First-principles data

formula, space group, functional, result
NdCoGe, "P4/nmm, tetragonal", r²SCAN, average Bader volume per Nd atom 22.0 Å3; average Bader volume per Co atom 14.0 Å3; average Bader volume per Ge atom 24.4 Å3
NaYZnCl6, "P-31c, trigonal", r2SCAN+rVV10, average Bader volume per Na atom 9.4 Å3; average Bader volume per Y atom 13.9 Å3; average Bader volume per Zn atom 10.3 Å3; average Bader volume per Cl atom 31.2 Å3